Crystal  Space group  Functional  Remark  Net magnetic moment [μB per formula unit]
TaRuNi4  F-43m  HISS  doubtful: the run may have ended in a false, metastable or unconverged electronic or spin state; another spin order may be lower  4.34